Cu2BaS2 (space group I4/mmm) was studied in PBEsol, where its cell volume (Z = 2) equals 184.7 Å³.